First-principles data

| Formula | Method | Remark | Result |
|---|---|---|---|
| GeS(100) on top of SrZnO2(001) | r2SCAN+rVV10 | - | ideal work of separation 0.747 J/m^2; smallest cross-interface atomic separation 2.02 Å; interface dipole Δ 1.35 eV |
| Co(0001) on CoSi2(111) (fluorite structure) | r2SCAN+rVV10 | this method failed its lab check | ideal work of separation 3.84 J/m^2; work of adhesion (lesser of the work of separation and twice the metal surface energy) 3.84 J/m^2; contact angle θ 59 deg |